Computed values

Q: What does rVV10 give for TiW3S4Se4 (P3m1)?
A: The conventional cell volume is 242.9 Å³, the number of formula units Z is 1 and the volume per atom is 20.24 Å³.

Q: What does r2SCAN+rVV10 give for CuInXeBr4 (P2/c)?
A: The unit cell volume is 510.7 Å³ and the number of formula units Z is 2.

Q: What does MACE-MPA-0+D3(BJ) (machine-learned potential) give for monoclinic RuInI6 (No. 5)?
A: The unit cell volume is 549.7 Å³, the number of atoms in the cell is 16 and the volume per atom is 34.36 Å³.

Q: What does LDA give for tetragonal CsRbHfCl4Br2 (No. 119)?
A: The unit cell volume (18 atoms) is 510.0 Å³ and the volume per atom is 28.33 Å³.

Task: estimate the r²SCAN result for Pb3TiO6 (Cm).
Answer: unit cell volume (20 atoms) 300.8 Å³ and volume per atom 15.04 Å³

Task: estimate the HSE result for orthorhombic TiRuIrSn (No. 44).
Answer: cell volume V 123.1 Å³ and number of atoms in the cell 8

Q: What does r²SCAN give for tetragonal RhCuAg (No. 129)?
A: The unit cell volume is 85.02 Å³ and the number of atoms in the cell is 6.

Task: estimate the SevenNet-l3i5 (machine-learned potential) result for rhombohedral boron phosphide (No. 166).
Answer: volume of the unit cell (hexagonal axes) 139.9 Å³, number of atoms in the cell 12 and volume per atom 11.66 Å³